cubic TlIn [Fd-3m]
functional: DFT-PBE
cell volume V (32 atoms): 924.7 Å³